Computed values

ZnInAlS4 (space group I-4), -3% biaxial strain in the (100) plane | PBEsol | E(ε) − E(0) 8.380 meV per atom | direction-averaged in-plane stress σ_ip (positive for tension) -2.130 GPa
rhombohedral Ta8Cr15Mo (space group R-3m) | SCAN+rVV10 | D(E) averaged from about 0.4 eV below to about 0.4 eV above E_F 0.981 states/eV per atom
orthorhombic Sr3Mg4Au4 (space group Immm), Mg(Sr)^0 center (14-fold site), 33-site supercell | r2SCAN | mean outward relaxation of the nearest neighbours around the defect -0.088 angstrom | maximum host-atom displacement 0.277 angstrom
amorphous La68Zr32 oxide | r2SCAN with HSE06's shift (remark: a learned potential made the glass) | theoretical optical band gap (Tauc) 5.106 eV | refractive index n at λ = 633 nm 2.090
triclinic C12H11FO4S (space group P-1) | r2SCAN+rVV10 | E_hull 271 meV per atom | cohesive energy E_c 4.92 eV atom⁻¹ | density ρ 1.51 g cm⁻³
Ba3PuNb2O9 (space group P-3m1) | r2SCAN+U | ΔH_f -3.27 eV atom⁻¹
tetragonal Rh2TaAl (space group I4/mmm) | r2SCAN | DOS at the Fermi level (SOC included) 0.27 per eV per atom | cohesive energy per atom with spin-orbit coupling (SOC) 6.23 eV atom⁻¹
cubic Cu3TaTe4 (copper tantalum telluride) (space group P-43m) | r2SCAN | V/N 26.5 Å3/atom
rhombohedral La2AgIrO6 (space group R-3) | r2SCAN | 11 component of the elastic stiffness tensor in Voigt notation 181 GPa | 12 component of the elastic stiffness tensor in Voigt notation 121 GPa | 13 component of the elastic stiffness tensor in Voigt notation 64.8 GPa | 33 component of the elastic stiffness tensor in Voigt notation 135 GPa | 44 component of the elastic stiffness tensor in Voigt notation 11.9 GPa | 14 component of the elastic stiffness tensor in Voigt notation -3.4 GPa
monoclinic Rb2BaUTe4 (space group P2/m) | r2SCAN+rVV10 | theoretical bandgap 0.45 eV
cubic Ca12MgCu6 (space group Im-3) | r2SCAN | reflectivity (450 nm) 56 % | reflectivity (550 nm) 72 % | reflectivity (633 nm) 71 % | reflectivity (650 nm) 71 %
larnite (C2S), XPS Si 2p signal, reference: silicon, in space group 227 | r2SCAN | binding energy with respect to the top of the valence band 98.96 eV | core-level shift 0.17 eV | core-level binding energy shift due to initial-state effects -2.00 eV | screening contribution to ΔE_B 2.17 eV
HgCd3Te4 (space group I-42m), Te on Hg's site | r2SCAN+rVV10 with HSE06 band edges (remark: further charges may be stable) | ε(+2/+1) − E_v 0.09 eV | E_c − ε(+2/+1) 1.05 eV | ε(+1/0) − E_v 0.38 eV | E_c − ε(+1/0) 0.77 eV | ε(0/-2) − E_v 1.13 eV | E_c − ε(0/-2) 0.01 eV
MgZnSe2 (space group P-4m2), Li on Mg's site | r2SCAN+rVV10 with HSE06 band edges | PL band width W(300 K) for electron capture by the 0 state 0.38 eV
CaTiO3 (001) on top of CdTe (110) | r2SCAN+rVV10 | W_sep 0.46 J m⁻² | minimum interfacial distance 2.21 angstrom
hexagonal TlBi2 (space group P6/mmm) | r2SCAN+rVV10 | V/N 31.2 Å3/atom
tetragonal La2Zr2O5Se2 (space group I4/mmm), hole transport | HSE06+SOC | Seebeck coefficient S at T = 900 K and doping concentration 1e+18 cm⁻³ 580 μV K⁻¹ | Seebeck coefficient S at T = 900 K and doping concentration 1e+19 cm⁻³ 383 μV K⁻¹ | Seebeck coefficient S at T = 900 K and doping concentration 1e+20 cm⁻³ 194 μV K⁻¹ | Seebeck coefficient S at T = 900 K and doping concentration 1e+21 cm⁻³ 84 μV K⁻¹
orthorhombic Sc2SbS (space group Pnma) | EV93 | D(E) averaged from about 0.4 eV below to about 0.4 eV above E_F 0.454 states/eV per atom
tetragonal Ca2SeS (space group P4/mmm), absolute temperature 300 K | r2SCAN | cutoff frequency for 50% of the phonon heat transport 81 cm-1 | cutoff frequency for 90% of the phonon heat transport 167 cm-1
monoclinic NaLiTlF5 (space group C2/c) | r2SCAN | ΔH_f -2.53 eV atom⁻¹
triclinic C14H13IN2O3 (space group P-1) | HSE06 | theoretical smallest direct band-gap energy E_g,dir 3.12 eV | theoretical E_g^SOC 3.10 eV | theoretical smallest direct gap including spin–orbit coupling (SOC) 3.12 eV
Na2Cl3F6 (space group C2/c) | r2SCAN | V/N 17.6 Å3/atom
Al0.55Ca0.26P0.19O1.56 glass | r2SCAN+rVV10 (remark: a learned potential made the glass; this method failed its lab check; its conductivities tend to be low) | harmonic Allen-Feldman heat conductivity at 300 K 0.955 W m⁻¹ K⁻¹ | thermal diffusivity κ/(ρc) at 300 K 0.434 mm²/s
monoclinic Sr6Sc2Al4O15 (space group C2), H(i) center, at the defect's most favorable μ limit | r2SCAN with HSE06 band edges | E_form at the VBM (q = +1) -2.08 eV | E_form at the VBM (q = -1) 5.00 eV
tetragonal BaPd4Bi2 (space group I4/mcm) | r2SCAN | Ba 5d partial density of states at the Fermi level per eV per Ba atom 0.44 | Pd 4d partial density of states at the Fermi level per eV per Pd atom 0.36 | Bi 6s partial density of states at the Fermi level per eV per Bi atom 0.095 | Bi 6p partial density of states at the Fermi level per eV per Bi atom 0.69
trigonal Sr2CaS3 (space group P-3m1), negative charge carriers (e⁻) | r2SCAN+SOC | Seebeck coefficient S at T = 600 K and doping concentration 1e+18 cm⁻³ -589 μV K⁻¹ | Seebeck coefficient S at T = 600 K and doping concentration 1e+19 cm⁻³ -391 μV K⁻¹ | Seebeck coefficient S at T = 600 K and doping concentration 1e+20 cm⁻³ -202 μV K⁻¹ | Seebeck coefficient S at T = 600 K and doping concentration 1e+21 cm⁻³ -63 μV K⁻¹
YMgGaS4 (space group Imma) | r2SCAN | electric field gradient (EFG) V_zz at yttrium nuclei 3.38 ×10²¹ V/m² | η_Q(Y) 0.14 | electric field gradient (EFG) V_zz at magnesium nuclei 0.51 ×10²¹ V/m² | η_Q(Mg) 0.03 | modulus of the magnesium nuclear quadrupole coupling e²Qq/h 2.43 MHz | frequency of the uppermost Mg NQR line 0.730 MHz
cubic Pr5Ru3Al2 (space group I213) | r2SCAN | d_NN(Ru–Al) 2.62 angstrom | d_NN(Pr–Ru) 2.81 angstrom
orthorhombic SnO (stannous oxide) (space group Cmce) | r2SCAN+rVV10 | electric field gradient (EFG) V_zz at tin nuclei -29.2 ×10²¹ V/m² | η_Q(Sn) 0.15 | electric field gradient (EFG) V_zz at oxygen nuclei 2.23 ×10²¹ V/m² | η_Q(O) 0.02 | modulus of the oxygen nuclear quadrupole coupling e²Qq/h 1.38 MHz | frequency of the uppermost O NQR line 0.414 MHz
triclinic Sr4ZrN4 (space group P-1), hole transport | r2SCAN+SOC (remark: The undoped crystal's own electrons and holes change the coefficient by 10 μV/K or more up to 10¹⁸ per cm³ at 900 K, and the second set's often at heavier doping and lower temperature too. Those values hang on the gap, and on giving electrons and holes the same relaxation time. r2SCAN usually makes a gap too narrow. HSE06 gives these bands a gap of 1.76 eV) | Seebeck coefficient S at T = 300 K and doping concentration 1e+18 cm⁻³ 630 μV K⁻¹ | Seebeck coefficient S at T = 300 K and doping concentration 1e+19 cm⁻³ 432 μV K⁻¹ | Seebeck coefficient S at T = 300 K and doping concentration 1e+20 cm⁻³ 241 μV K⁻¹ | Seebeck coefficient S at T = 300 K and doping concentration 1e+21 cm⁻³ 81 μV K⁻¹
hexagonal TbMn6Sn6 (space group P6/mmm) | r2SCAN | 11 component of the elastic stiffness tensor in Voigt notation 114 GPa | 12 component of the elastic stiffness tensor in Voigt notation 23.7 GPa | 13 component of the elastic stiffness tensor in Voigt notation 29.0 GPa | 33 component of the elastic stiffness tensor in Voigt notation 151 GPa | 44 component of the elastic stiffness tensor in Voigt notation 49.3 GPa
rhombohedral Tl3NbSe3S (space group R3m) | r2SCAN+rVV10 | average Tl Bader charge 0.57 e | average Nb Bader charge 1.73 e | average Se Bader charge -0.85 e | average S Bader charge -0.91 e